When CsC8 (P6/mmm) is calculated with r2SCAN+rVV10, the total spin moment is 0.00 μB/formula unit.
We ran r2SCAN+rVV10 on tetragonal ThSnO$_3$ (P4/nmm) and found that its net magnetic moment is 0.00 μB per formula unit.
When orthorhombic TaZrTi$_2$O$_8$ (Cmm2) is calculated with r2SCAN (remark: another spin order may be lower), the total magnetization is 1.01 μB per formula unit.
When monoclinic LiAgFe$_2$O$_4$ (P2/m) is calculated with PBE (remark: another spin order may be lower), the total magnetic moment per formula unit is 9.66 μB.
We ran HSE06+D3 on triclinic NbSe$_2$Br$_2$ (P$\bar{1}$) and found that its total spin moment is 0.00 μB per formula unit.
When Ag4Au5Mn (P2/m) is calculated with HSE06 (remark: not the ground state), the total spin moment per formula unit is 4.63 μB.
We ran PBEsol on tetragonal Os$_4$GeSi$_3$ (P4/mmm) and found that its magnetic moment per formula unit is 0.00 μB.
When monoclinic GaZr$_3$Te$_3$ (P2$_1$/m) is calculated with PBEsol, the magnetic moment per formula unit is 0.00 μB.
We ran r2SCAN+U+rVV10 on FeUCl6 (C2/m) and found that its total spin moment is 2.0 μB/formula unit.
When monoclinic CuAlGe$_2$P$_4$ (Pc) is calculated with r2SCAN, the total magnetization is 0.00 μB per formula unit.
We ran r2SCAN+rVV10 on monoclinic La$_2$Zr$_3$O$_9$ (C2/m) and found that its total spin moment per formula unit is 0.00 μB.
When hexagonal Sr$_2$PdTiO$_6$ (P6$_3$/mmc) is calculated with r2SCAN, the total magnetic moment is 0.00 μB per formula unit.
When orthorhombic BaMgPt (Pnma) is calculated with LDA, the magnetic moment is 0.00 μB/formula unit.
We ran HSE06 on orthorhombic Rb$_2$CuBr$_3$Cl (Amm2) (remark: not the ground state) and found that its total magnetic moment per formula unit is 1.00 μB.
When D03-ordered Fe$_3$Al is calculated with r2SCAN+SOC, the net moment per formula unit is 7.48 μB.
We ran r2SCAN+rVV10 on orthorhombic InGa$_3$Sb$_4$ (Pmn2$_1$) and found that its net magnetic moment is 0.00 μB per formula unit.
We ran r2SCAN on ZrNbWN5 (Pmmn) and found that its total magnetization is 0.00 μB per formula unit.
When orthorhombic Ca$_2$MgN$_2$ (Pbcn) is calculated with r2SCAN, the net moment is 0.00 μB/formula unit.
When PtNi (R-3m) is calculated with revTPSS, the total spin moment per formula unit is 1.04 μB.
We ran r2SCAN on monoclinic WMn$_3$B$_4$ (Pm) and found that its total magnetic moment per formula unit is 7.18 μB.
We ran r2SCAN on orthorhombic Er$_2$Co$_2$Tl (Cmmm) (remark: 4f moments left out) and found that its total magnetization is 0.00 μB per formula unit.
When tetragonal Ni$_5$Co$_2$Sn (I4/mmm) is calculated with v2-sregTM (remark: another spin order may be lower), the total spin moment is 5.34 μB per formula unit.
We ran r2SCAN+U on CuCrTiO4 (C2/m) (remark: the magnetic order is undecided) and found that its magnetic moment per formula unit is 3.00 μB.
We ran r2SCAN+rVV10 on trigonal Na$_2$TiCl$_6$ (P$\bar{3}$1m) and found that its total magnetic moment is 0.00 μB/formula unit.